Computed values

When ScAlN2 [No. 160] (+1.6% uniaxial strain along [1-100]) is calculated with LDA, the hole mass (harmonic mean over directions) is 2.086 m_e. When WMoSe2Te2 [No. 187] is calculated with PBE, the hole mass (harmonic mean over directions) is 0.615 m_e. We ran PBEsol on Rb12IClBr10 [No. 12] (remark: doubtful) and found that its hole mass (harmonic mean over directions) is 1.197 m_e. We ran LDA on cubic ZnS (+3% biaxial strain in the (001) plane, other dimensions held) and found that its hole mass (harmonic mean over directions) is 0.334 m_e and its energy relative to the unstrained cell is 16.30 meV/atom. In experiments on unstrained ZnS (zincblende, F-43m), the hole mass is 0.59 m_e (300 K).